First-principles data

[r²SCAN] Y4Rh7Si6 (Im-3m): Im ε_inter at ħω = 0.5 eV = 43, Im ε_inter at ħω = 0.75 eV = 29, Im ε_inter at ħω = 1 eV = 20, Im ε_inter at ħω = 1.25 eV = 16, Im ε_inter at ħω = 1.5 eV = 17, Im ε_inter at ħω = 2 eV = 26
[r²SCAN] SrRh3Si7 (R-3c): Im ε_inter at ħω = 0.5 eV = 33, Im ε_inter at ħω = 0.75 eV = 20, Im ε_inter at ħω = 1 eV = 14, Im ε_inter at ħω = 1.25 eV = 18, Im ε_inter at ħω = 1.5 eV = 22, Im ε_inter at ħω = 2 eV = 16
[r²SCAN] Sr2MgAu3Al4 (P-4m2): Im ε_inter at ħω = 0.5 eV = 71, Im ε_inter at ħω = 0.75 eV = 43, Im ε_inter at ħω = 1 eV = 21, Im ε_inter at ħω = 1.25 eV = 16, Im ε_inter at ħω = 1.5 eV = 15, Im ε_inter at ħω = 2 eV = 13
[r²SCAN] Ca2MgScSe4 (P2/m): Im ε_inter at ħω = 0.5 eV = 0.96, Im ε_inter at ħω = 0.75 eV = 0.39, Im ε_inter at ħω = 1 eV = 0.35, Im ε_inter at ħω = 1.25 eV = 1.4, Im ε_inter at ħω = 1.5 eV = 2.8, Im ε_inter at ħω = 2 eV = 0.87
[r²SCAN] Y3Rh2Ag (P4/mmm): Im ε_inter at ħω = 3 eV = 8.7, Im ε_inter at ħω = 5 eV = 9.4
[r²SCAN] Pt2Au2Zn3 (C2/m): Im ε_inter at ħω = 0.5 eV = 38, Im ε_inter at ħω = 0.75 eV = 41, Im ε_inter at ħω = 1 eV = 24, Im ε_inter at ħω = 1.25 eV = 21, Im ε_inter at ħω = 1.5 eV = 15, Im ε_inter at ħω = 2 eV = 15
[r²SCAN] Hf2ZnP (P21/m): Im ε_inter at ħω = 0.5 eV = 35, Im ε_inter at ħω = 0.75 eV = 26, Im ε_inter at ħω = 1 eV = 21, Im ε_inter at ħω = 1.25 eV = 19, Im ε_inter at ħω = 1.5 eV = 21, Im ε_inter at ħω = 2 eV = 18
[r²SCAN] MgZr3Cu4 (I4/mmm): Im ε_inter at ħω = 3 eV = 13, Im ε_inter at ħω = 5 eV = 9.4